Calculated properties

Ag2S (P4/nmm)
functional: r²SCAN+rVV10
mean Bader basin volume (Ag): 21.1 Å³
mean Bader basin volume (S): 22.4 Å³

Ba3Sr3As4P2 (P-62m), at 600 K
functional: r²SCAN+rVV10
median free path (heat carriers): 13 nm
median speed (heat carriers): 2.1 km/s
median lifetime (heat carriers): 5.1 ps

amorphous Bi54La26Hf20 oxide
functional: r²SCAN+rVV10
remark: a learned potential made the glass
mean Born charge (Bi): 3.72 e
mean Born charge (Hf): 4.96 e
mean Born charge (La): 4.21 e
mean Born charge (O): -2.56 e

Np(SeO3)2 (P21/c)
functional: r2SCAN
hole mass (at 7° from a): 8.7 m_e
hole mass (along b): 18 m_e
hole mass (at 7° from the normal to the ab plane): 21 m_e